DFT results

| compound | symmetry | system | theory | result |
|---|---|---|---|---|
| ZrSiS | P4/nmm | - | BLYP | E_f -1.08 eV atom⁻¹ |
| ErPt4In | F-43m | - | DFT-r2SCAN | mean Er Bader volume 14.6 Å^3; mean Pt Bader volume 18.9 Å^3; mean In Bader volume 17.7 Å^3 |
| NiPd2Cu3P6 | R-3 | - | DFT-HSE06 | electronic DOS in a window of about ±0.4 eV centered on the Fermi energy 0.270 states/eV per atom; maximum zone-centre vibrational frequency of the computational cell 344.1 cm-1; enthalpy of mixing ΔH_mix from the P-3m1 end members NiCuP2 and PdCuP2 10.75 meV atom⁻¹ |
| Cs3KAu2P2 | Pm | on the lattice of Cs3KAg2P2 | DFT-r2SCAN | mean nearest-neighbour (NN) spacing 2.998 Å; mean bond length between the Au site and its 2 nearest neighbours 2.409 Å |
| Ca2HgF6 | Immm | biaxially strained by +1.2% in the (001) plane | DFT-r2SCAN | volume 13.9 Å3/atom |
| CsKCuSb | Cmcm | - | r2SCAN+rVV10 | energy above the ground-state hull 34 meV atom⁻¹; E_coh per atom 2.58 eV atom⁻¹; density 4.28 g/cm³; ΔEf with SOC -0.418 eV atom⁻¹ |
| CrB-type VB | - | - | DFT-r2SCAN | reflectance dip wavelength 520 nm; reflectance at the dip minimum 46 % |
| CoBr2·2H2O | C2/m | - | r2SCAN+U+rVV10 | separation of the two highest valence bands in the VBM spin channel 0.46 eV |